CaSn2O4 in Imma by r²SCAN+rVV10 -> cell volume (Z = 4) 424.2 Å³, volume per atom 15.15 Å³
SnIn$_2$ZnN$_4$ in Pmn2$_1$, no. 31 by DFT (r2SCAN) -> cell volume 232.2 Å³, number of atoms in the cell 16
BiK$_3$O$_4$ in P2/c, no. 13 by DFT (r2SCAN) -> cell volume (Z = 2) 276.3 Å³
titanium trifluoride (TiF$_3$) in Pm$\bar{3}$m, no. 221 by DFT (PBEsol) -> cell volume 59.47 Å³, number of formula units Z 1
Ga$_2$Pd$_4$LaCa in P$\bar{6}$m2, no. 187 by DFT (r2SCAN) -> cell volume 159.7 Å³, number of atoms in the cell 8, volume per atom 19.96 Å³
HfZrNbN3 in P3m1 by DFT (PBEsol) -> cell volume (Z = 1) 67.33 Å³, volume per atom 11.22 Å³
Al$_6$Rh$_2$NiCo$_2$Ru in Pmm2, no. 25 by hybrid DFT (HSE06) -> cell volume 147.4 Å³, number of atoms in the cell 12, volume per atom 12.29 Å³
KAlTe2 in C2/c by SevenNet-l3i5+D3(BJ) (machine-learned potential) -> cell volume (16 atoms) 552.8 Å³, volume per atom 34.55 Å³
NiTiSi$_2$ in Pmmn, no. 59 by DFT (PBEsol) -> cell volume 104.1 Å³, number of formula units Z 2
Ni2CrVO6 in P21/m by PBE+U -> cell volume (20 atoms) 196.2 Å³
ZnCdCa in P$\bar{6}$m2, no. 187 by DFT (PBEsol) -> cell volume 68.40 Å³, number of atoms in the cell 3
UVC2 in Pnma by CHGNet 0.3.0 (machine-learned potential) -> cell volume (Z = 4) 191.2 Å³
Al$_3$PAs$_2$ in Imm2, no. 44 by SevenNet-0 (machine-learned potential) -> cell volume (12 atoms) 270.8 Å³
FeBaSO$_6$ in P312, no. 149 by PET-OMat-S+D3(BJ) (machine-learned potential) -> cell volume (9 atoms) 119.1 Å³
Sc3MgAg in Cmcm by DFT (r2SCAN) -> cell volume (Z = 4) 442.2 Å³, volume per atom 22.11 Å³
baddeleyite-type TiO2 in P21/c by MACE-MPA-0 (machine-learned potential) -> cell volume (Z = 4) 119.6 Å³
Nd10OSe14 in I41/acd by r²SCAN+D3 -> cell volume 5058 Å³, number of formula units Z 8
Na4Sn in I4/m by DFT (r2SCAN) -> cell volume (10 atoms) 288.8 Å³
Rh$_3$SrB$_2$ in P6/mmm, no. 191 by DFT (r2SCAN) -> cell volume (Z = 1) 80.94 Å³
Nb5Mo3 in Cmmm by r²SCAN+SOC -> cell volume 271.5 Å³, number of formula units Z 2, volume per atom 16.97 Å³
Y2C electride in R-3m by DFT (PBEsol) -> cell volume (hexagonal axes, 9 atoms) 200.8 Å³
Ti$_3$NbN$_4$ in Cmmm, no. 65 by DFT (r2SCAN) -> cell volume (16 atoms) 156.9 Å³
UP2O8I in C2/m, no. 12 by DFT (r2SCAN) -> cell volume (Z = 2) 467.8 Å³, volume per atom 19.49 Å³
Ca$_3$GeS in Pnma, no. 62 by DFT (r2SCAN) -> cell volume 554.9 Å³, number of atoms in the cell 20, volume per atom 27.75 Å³
Al$_2$In$_2$Ca in Imm2, no. 44 by PBE+D3 -> cell volume (Z = 2) 245.2 Å³
YLa$_5$O$_9$ in P31m, no. 157 by r²SCAN0 -> cell volume (15 atoms) 236.7 Å³
Pt$_4$CrV in Pmmm, no. 47 by DFT (PBEsol) -> cell volume (6 atoms) 83.89 Å³
ScPS in Pnma by DFT (r2SCAN) -> cell volume 204.4 Å³, number of formula units Z 4
Ti3AlC in Pm-3m by HSEsol -> cell volume (Z = 1) 69.92 Å³
CsCl-type CoTi by r²SCAN+D3 -> cell volume (Z = 1) 26.18 Å³, volume per atom 13.09 Å³
palladium disulfide (PdS$_2$) in Pbca, no. 61 by PBE+D3(BJ) -> cell volume 218.7 Å³, number of atoms in the cell 12
PdHf$_2$Sb$_3$ in P$\bar{4}$m2, no. 115 by PET-OMat-S (machine-learned potential) -> cell volume (Z = 1) 134.0 Å³